Calculated properties

At the PBEsol level, AuBaGaPd (R3m) shows an elastic constant C13 of 36.28 GPa, an elastic constant C33 of 81.62 GPa, an elastic constant C44 of 15.49 GPa, a Poisson's ratio (Hill average) of 0.338, a longitudinal speed of sound in a polycrystal of 3.180 km/s and a transverse speed of sound in a polycrystal of 1.574 km/s.

According to r2SCAN+rVV10, Rb2DyErSe4 (P2/m) (remark: 4f levels left out) has an energy above hull of 0.0 meV/atom and a density of 5.71 g/cm³.

At the PBEsol level, CaF6KSc (P-6) shows a density of 3.632 g/cm³, a mean distance to the nearest neighbour of 2.235 Å, a lattice constant a of 6.127 Å, a lattice constant c of 3.349 Å and a mean distance from the K site to its 6 nearest neighbours of 2.621 Å.

According to r²SCAN, Au on Si's site in amorphous Si2N2O (mean over sites) (remark: the same calculation in HSE06 failed its lab check in oxides; a learned potential made the glass) has a transition level above valence band (0/-1) of 0.75 eV and a transition level above valence band (-1/-2) of 1.84 eV.